DFT results

compound, symmetry, system, theory, result, experimental value
monoclinic LaGaTeSe, "Pm, #6", superlattice period 2 + 2, DFT-r2SCAN, strong optical absorption onset E_onset at 10 μm⁻¹ 1.954 eV; reflectance at 589 nm 43.42 %; index of refraction at 589 nm 4.684; optical extinction coefficient at a wavelength of 589 nm 0.900; index of refraction at 193 nm 1.260; optical extinction coefficient at a wavelength of 193 nm 2.327, -
orthorhombic AuC6F5, "Cmcm, #63", -, HSE06+D3(BJ), strong optical absorption onset E_onset at 10 μm⁻¹ 3.477 eV; reflectance at 589 nm 11.17 %; index of refraction at 589 nm 2.004; optical extinction coefficient at a wavelength of 589 nm 0.000; index of refraction at 193 nm 1.234; optical extinction coefficient at a wavelength of 193 nm 0.891, -
ZnSe, I-43m, -, evGW0@r²SCAN, strong optical absorption onset E_onset at 10 μm⁻¹ 4.090 eV; reflectance at 589 nm 15.05 %; index of refraction at 589 nm 2.267; optical extinction coefficient at a wavelength of 589 nm 0.000; index of refraction at 193 nm 2.345; optical extinction coefficient at a wavelength of 193 nm 1.047, ZnSe (F-43m): refractive index 2.4 (mean value)
tetragonal GeMg4O5, "I4/mmm, #139", -, mBJ, strong optical absorption onset E_onset at 10 μm⁻¹ 2.609 eV; index of refraction at 589 nm 2.065; optical extinction coefficient at a wavelength of 589 nm 0.371; index of refraction at 193 nm 1.829; optical extinction coefficient at a wavelength of 193 nm 0.312, -
monoclinic BaSrLaBiO6, "Cm, #8", -, B1WC, strong optical absorption onset E_onset at 10 μm⁻¹ 4.277 eV; reflectance at 589 nm 11.85 %; index of refraction at 589 nm 2.050; optical extinction coefficient at a wavelength of 589 nm 0.000; index of refraction at 193 nm 2.307; optical extinction coefficient at a wavelength of 193 nm 0.094, -
rhombohedral Sn2LaTaO6, "R-3, #148", -, TASK, strong optical absorption onset E_onset at 10 μm⁻¹ 4.267 eV; reflectance at 589 nm 14.42 %; index of refraction at 589 nm 2.224; optical extinction coefficient at a wavelength of 589 nm 0.000; index of refraction at 193 nm 2.396; optical extinction coefficient at a wavelength of 193 nm 1.160, -
orthorhombic LaLu2TaO7, "Cmcm, #63", biaxially strained by -0.75% in the (001) plane, DFT-HSE06, strong optical absorption onset E_onset at 10 μm⁻¹ 5.941 eV; reflectance at 589 nm 11.82 %; index of refraction at 589 nm 2.048; optical extinction coefficient at a wavelength of 589 nm 0.000; index of refraction at 193 nm 2.785; optical extinction coefficient at a wavelength of 193 nm 0.513, -
thortveitite-type magnesium pyroarsenate, "C2/m, #12", -1% strain applied along the [010] axis, DFT-PBEsol, strong optical absorption onset E_onset at 10 μm⁻¹ 4.497 eV; reflectance at 589 nm 9.780 %; index of refraction at 589 nm 1.910; optical extinction coefficient at a wavelength of 589 nm 0.000; index of refraction at 193 nm 1.929; optical extinction coefficient at a wavelength of 193 nm 0.439, -
orthorhombic NaCd2InS4, "Pmm2, #25", -, DFT-r2SCAN, strong optical absorption onset E_onset at 10 μm⁻¹ 2.934 eV; reflectance at 589 nm 18.47 %; index of refraction at 589 nm 2.494; optical extinction coefficient at a wavelength of 589 nm 0.166; index of refraction at 193 nm 2.244; optical extinction coefficient at a wavelength of 193 nm 1.329, -